Computed values

Crystal; Space group; System; Theory; Remark; Result
CaSc5Au6; Immm, #71; -; r²SCAN; -; "volume-normalized absorption cross section of a small nanosphere in water (400–700 nm) 28 μm²/μm³; volume-normalized absorption cross section of a small nanosphere in water (700–1350 nm) 8.2 μm²/μm³"
Co2PtSb; I-4m2, #119; -; r²SCAN; -; magnetic moment per atom 0.78 μB/atom
Al2GeO4F2; Pnma; Cr on Al's site; r2SCAN with HSE06 band edges; further charges may be stable; "(2+/+) double donor level above the valence band 0.16 eV; (2+/+) double donor level below the conduction band 6.31 eV; (+/0) donor level above the valence band 1.64 eV; (+/0) donor level below the conduction band 4.83 eV; (0/−) acceptor level above the valence band 6.37 eV; (0/−) acceptor level below the conduction band 0.10 eV"
PaFe2Al; Fm-3m; (210) surface; r²SCAN; perhaps lowered by a distortion; surface energy γ 1.54 J/m2
CsCa3Cu4Cl12; R32, #155; -; r2SCAN+U+rVV10; -; "dNN(Cu–Cl) 2.19 Å; dNN(Ca–Cl) 2.67 Å; dNN(Cs–Cl) 3.36 Å"
B2 BaS; -; -; r2SCAN+rVV10 shifted to the HSE06 gap; -; "direct-transition absorption coefficient α(589 nm) 0.00 per μm; ideal solar cell efficiency for a 0.5 μm thick absorber with direct absorption only 11.6 %"
Mo2Ru2CoIrSi6; Fmm2, #42; applied [010]–[001] shear of +3.6%; HISS; -; theoretical bandgap 0.00 eV
cubic VN(100) on a monoclinic AlGa3N4(010) [wurtzite (11-20)] substrate; -; -; r2SCAN+rVV10; -; "minimum interfacial distance 1.94 Å; interface dipole -0.68 eV"
La2ZnSi; Fm-3m, #225; -; r²SCAN; -; "average DOS within approximately ±0.2 eV of the Fermi level 0.596 states/eV per atom; average vF 4.151 10⁵ m/s; orientationally averaged unscreened plasma frequency 3.835 eV; direction-averaged ρλ 19.48 10⁻¹⁶ Ω m²"
TlY2PuO8; Cmmm, #65; -; r²SCAN; -; electron effective mass m* 32.00 m₀
NaCuNpBr6; P-31c; -; r2SCAN+U+rVV10; -; "avg. Bader vol. (Na) 9.6 Å3; avg. Bader vol. (Cu) 13.3 Å3; avg. Bader vol. (Np) 19.5 Å3; avg. Bader vol. (Br) 36.6 Å3"
NiPt2(101) surface; I4/mmm, #139; Ni termination above Pt; r²SCAN; -; E_vac − EF 4.64 eV